{"formula": "As₂Br₃Cd₄", "sg": "No. 205", "xc": "DFT (r2SCAN)", "E_coh [eV per atom]": 2.19}
{"formula": "A15 GaMo₃", "sg": "No. 223", "xc": "DFT (r2SCAN)", "E_coh [eV per atom]": 5.12}